Simulation summary

Calculations on CB electrons in tetragonal Sr3Ti2O5F4 (I4/mmm) with HSE06 + spin-orbit coupling yield a Seebeck coefficient S at T = 300 K and doping concentration 1e+18 cm⁻³ of -491 μV/K, a Seebeck coefficient S at T = 300 K and doping concentration 1e+19 cm⁻³ of -294 μV/K, a Seebeck coefficient S at T = 300 K and doping concentration 1e+20 cm⁻³ of -117 μV/K and a Seebeck coefficient S at T = 300 K and doping concentration 1e+21 cm⁻³ of -71 μV/K.
With HSE06 + spin-orbit coupling, we obtain for CB electrons in cubic vacancy-ordered double perovskite rubidium hexaiodotellurate a Seebeck coefficient S at T = 300 K and doping concentration 1e+18 cm⁻³ of -445 μV/K, a Seebeck coefficient S at T = 300 K and doping concentration 1e+19 cm⁻³ of -252 μV/K, a Seebeck coefficient S at T = 300 K and doping concentration 1e+20 cm⁻³ of -93 μV/K and a Seebeck coefficient S at T = 300 K and doping concentration 1e+21 cm⁻³ of -21 μV/K.
With HSE06 + spin-orbit coupling, we obtain for CB electrons in orthorhombic SrLaGa3O7 (Cmm2) a Seebeck coefficient S at T = 300 K and doping concentration 1e+18 cm⁻³ of -374 μV/K, a Seebeck coefficient S at T = 300 K and doping concentration 1e+19 cm⁻³ of -186 μV/K and a Seebeck coefficient S at T = 300 K and doping concentration 1e+20 cm⁻³ of -56 μV/K.
Calculations on CB electrons in orthorhombic Sr2LaTaN4 (Pmn21) with HSE06 + spin-orbit coupling yield a Seebeck coefficient S at T = 300 K and doping concentration 1e+18 cm⁻³ of -512 μV/K, a Seebeck coefficient S at T = 300 K and doping concentration 1e+19 cm⁻³ of -316 μV/K, a Seebeck coefficient S at T = 300 K and doping concentration 1e+20 cm⁻³ of -144 μV/K and a Seebeck coefficient S at T = 300 K and doping concentration 1e+21 cm⁻³ of -39 μV/K.
With HSE06 + spin-orbit coupling, we obtain for holes in the valence band of alpha-quartz-type gallium arsenate (P3121) (remark: The holes are so heavy that they may hop rather than move in bands, which the calculation assumes) a Seebeck coefficient S at T = 300 K and doping concentration 1e+18 cm⁻³ of 835 μV/K, a Seebeck coefficient S at T = 300 K and doping concentration 1e+19 cm⁻³ of 636 μV/K, a Seebeck coefficient S at T = 300 K and doping concentration 1e+20 cm⁻³ of 438 μV/K and a Seebeck coefficient S at T = 300 K and doping concentration 1e+21 cm⁻³ of 237 μV/K.
With HSE06 + spin-orbit coupling, we obtain for electrons in Ca3Te2S (P-3m1) a Seebeck coefficient S at T = 300 K and doping concentration 1e+18 cm⁻³ of -485 μV/K, a Seebeck coefficient S at T = 300 K and doping concentration 1e+19 cm⁻³ of -290 μV/K, a Seebeck coefficient S at T = 300 K and doping concentration 1e+20 cm⁻³ of -117 μV/K and a Seebeck coefficient S at T = 300 K and doping concentration 1e+21 cm⁻³ of -30 μV/K.
Calculations on CB electrons in triclinic Pb2AuI7 (P-1) with HSE06 + spin-orbit coupling yield a Seebeck coefficient S at T = 300 K and doping concentration 1e+18 cm⁻³ of -635 μV/K, a Seebeck coefficient S at T = 300 K and doping concentration 1e+19 cm⁻³ of -437 μV/K, a Seebeck coefficient S at T = 300 K and doping concentration 1e+20 cm⁻³ of -243 μV/K and a Seebeck coefficient S at T = 300 K and doping concentration 1e+21 cm⁻³ of -65 μV/K.
Calculations on CB electrons in monoclinic monocalcium aluminate (P21/m) with r2SCAN + spin-orbit coupling yield a Seebeck coefficient S at T = 300 K and doping concentration 1e+18 cm⁻³ of -640 μV/K, a Seebeck coefficient S at T = 300 K and doping concentration 1e+19 cm⁻³ of -443 μV/K, a Seebeck coefficient S at T = 300 K and doping concentration 1e+20 cm⁻³ of -249 μV/K and a Seebeck coefficient S at T = 300 K and doping concentration 1e+21 cm⁻³ of -81 μV/K.
With HSE06 + spin-orbit coupling, we obtain for holes in Zn2TiO4 (P4322) a Seebeck coefficient S at T = 300 K and doping concentration 1e+18 cm⁻³ of 717 μV/K, a Seebeck coefficient S at T = 300 K and doping concentration 1e+19 cm⁻³ of 519 μV/K, a Seebeck coefficient S at T = 300 K and doping concentration 1e+20 cm⁻³ of 321 μV/K and a Seebeck coefficient S at T = 300 K and doping concentration 1e+21 cm⁻³ of 137 μV/K.
Calculations on holes in Mg3ZnO4 (Pm-3m) with r2SCAN + spin-orbit coupling yield a Seebeck coefficient S at T = 300 K and doping concentration 1e+18 cm⁻³ of 691 μV/K, a Seebeck coefficient S at T = 300 K and doping concentration 1e+19 cm⁻³ of 492 μV/K, a Seebeck coefficient S at T = 300 K and doping concentration 1e+20 cm⁻³ of 294 μV/K and a Seebeck coefficient S at T = 300 K and doping concentration 1e+21 cm⁻³ of 100 μV/K.
Calculations on CB electrons in hexagonal PrCuSn (P63/mmc) with r2SCAN + spin-orbit coupling (remark: The undoped crystal's own electrons and holes change the coefficient by 10 μV/K or more up to 10²¹ per cm³ at 300 K, up to 10²¹ at 600 K and up to 10²¹ at 900 K, and the second set's often at heavier doping and lower temperature too. Those values hang on the overlap, and on giving electrons and holes the same relaxation time. r2SCAN can close a real gap. In the DFT code and without spin-orbit coupling, HSE06 gives these bands no gap) yield a Seebeck coefficient S at T = 300 K and doping concentration 1e+18 cm⁻³ of -6 μV/K, a Seebeck coefficient S at T = 300 K and doping concentration 1e+19 cm⁻³ of -6 μV/K, a Seebeck coefficient S at T = 300 K and doping concentration 1e+20 cm⁻³ of -6 μV/K and a Seebeck coefficient S at T = 300 K and doping concentration 1e+21 cm⁻³ of -8 μV/K.
Calculations on electrons in Mg2OS (Pmmn) with HSE06 + spin-orbit coupling yield a Seebeck coefficient S at T = 300 K and doping concentration 1e+18 cm⁻³ of -437 μV/K, a Seebeck coefficient S at T = 300 K and doping concentration 1e+19 cm⁻³ of -246 μV/K, a Seebeck coefficient S at T = 300 K and doping concentration 1e+20 cm⁻³ of -93 μV/K and a Seebeck coefficient S at T = 300 K and doping concentration 1e+21 cm⁻³ of -25 μV/K.